- Fe2AlIrO6 (Pnnm): r²SCAN energy lowering from the trial's own spin structure to the most stable one found, whether collinear or non-collinear 19.5 meV per magnetic atom, noncollinear stabilization energy with the crystal structure held fixed 7.7 meV per magnetic atom, angle between the closest noncollinear magnetic moments 120 deg, energy lowering from the most stable collinear to a non-collinear spin structure 19.5 meV per magnetic atom, energy lowering from the most stable planar or collinear to a non-coplanar spin structure 0.0 meV per magnetic atom, EFM − E_min (minimum over collinear and non-collinear orders) 363 meV per magnetic atom